{"compound": "intermetallic IrRu4Ni3", "space_group": "P2/m", "method": "DFT-HSE06", "unit cell volume [Å³]": 99.77, "number of atoms in the cell": 8}
{"compound": "W2MnRu3", "space_group": "P4/mmm", "method": "PET-OMat-S (machine-learned potential)", "remark": "not the ground state", "cell volume V (Z = 1) [Å³]": 85.70}
{"compound": "intermetallic BaCaBi", "space_group": "P4/nmm", "method": "r2SCAN+rVV10", "unit cell volume [Å³]": 230.7, "number of formula units Z": 2}
{"compound": "CuAlSnSe4", "space_group": "I-4", "method": "DFT-r2SCAN", "cell volume V (Z = 2) [Å³]": 351.8}
{"compound": "MgMnZn6", "space_group": "Amm2", "method": "DFT-PBEsol", "volume of the conventional unit cell [Å³]": 229.5, "number of formula units Z": 2, "volume per atom [Å³]": 14.34}
{"compound": "GeSn2S2Se4", "space_group": "P3m1", "method": "r2SCAN+rVV10", "unit cell volume (9 atoms) [Å³]": 217.2}
{"compound": "TcN", "space_group": "Pm-3m", "method": "LAK", "conventional cell volume [Å³]": 67.08, "number of atoms in the cell": 6}
{"compound": "beta-CsCl", "method": "DFT-PBE", "unit-cell volume [Å³]": 359.8, "number of formula units Z": 4, "volume per atom [Å³]": 44.98}
{"compound": "magnesium manganese aluminum hydride (Mg7Mn4AlH24)", "space_group": "P-42m", "method": "DFT-r2SCAN", "volume of the conventional unit cell (Z = 1) [Å³]": 267.1}
{"compound": "sodium iridium sulfide (NaIrS2)", "space_group": "R-3m", "method": "r2SCAN+rVV10", "conventional cell volume (hexagonal axes) [Å³]": 209.9, "number of formula units Z": 3}
{"compound": "Ni3Sn-type LaAl3", "method": "BEEF-vdW", "cell volume V [Å³]": 178.8, "number of formula units Z": 2}
{"compound": "TaNO", "space_group": "C2/m", "method": "DFT-PBEsol", "volume of the unit cell [Å³]": 321.1, "number of atoms in the cell": 24}